{"compound": "Ba3HgMn4O32S8", "space_group": "P1, No. 1", "method": "r2SCAN+U", "unit-cell volume [Å³]": 673.9, "number of formula units Z": 1, "volume per atom [Å³]": 14.04}
{"compound": "Ta2PdS6", "space_group": "C2/m", "method": "PBE+D3(BJ)", "unit cell volume [Å³]": 335.9, "number of atoms in the cell": 18, "volume per atom [Å³]": 18.66}
{"compound": "Tl2SrMnF6", "space_group": "Pmmn", "method": "r2SCAN+U", "volume of the conventional unit cell (Z = 2) [Å³]": 360.4}
{"compound": "Hf2N2Se", "space_group": "Immm, No. 71", "method": "r2SCAN", "cell volume V [Å³]": 173.4, "number of formula units Z": 2}
{"compound": "Cd3Hg3S3Se2Te", "space_group": "Cm, No. 8", "method": "r2SCAN", "cell volume (24 atoms) [Å³]": 680.5, "volume per atom [Å³]": 28.35}
{"compound": "CeCl6F2", "space_group": "P-1, No. 2", "method": "r2SCAN+rVV10", "conventional cell volume [Å³]": 215.1, "number of atoms in the cell": 9}
{"compound": "BiSbSe2Cl2", "space_group": "P21/m", "method": "PBE+D3(BJ)", "unit cell volume (12 atoms) [Å³]": 325.2}
{"compound": "F4ITl", "space_group": "I4/mcm, No. 140", "method": "HSE06", "cell volume [Å³]": 532.1, "number of atoms in the cell": 24}
{"compound": "FeNi3", "space_group": "I4/mmm, No. 139", "method": "r2SCAN", "unit-cell volume (8 atoms) [Å³]": 86.71}
{"compound": "TiCu4Be", "space_group": "P-6m2", "method": "r2SCAN", "unit cell volume [Å³]": 142.7, "number of formula units Z": 2}
{"compound": "GeO4Si", "space_group": "P-42_1m, No. 113", "method": "LAK", "unit-cell volume (12 atoms) [Å³]": 103.5}
{"compound": "InNa3P2", "space_group": "Ibam, No. 72", "method": "r2SCAN+D3(BJ)-ATM", "cell volume V (Z = 4) [Å³]": 568.7}
{"compound": "Sr2RuCuO6", "space_group": "R3", "method": "r2SCAN", "remark": "doubtful: the cell isn't fully relaxed", "cell volume (hexagonal axes) [Å³]": 359.8, "number of formula units Z": 3}
{"compound": "BiO4Y", "space_group": "P2/c, No. 13", "method": "r2SCAN", "cell volume V (12 atoms) [Å³]": 157.9, "volume per atom [Å³]": 13.16}
{"compound": "Y3InSe6", "space_group": "R3", "method": "r2SCAN", "cell volume V (hexagonal axes, 30 atoms) [Å³]": 844.5}
{"compound": "CdMgO4Sn2", "space_group": "P3m1, No. 156", "method": "PBE", "cell volume [Å³]": 288.7, "number of formula units Z": 2}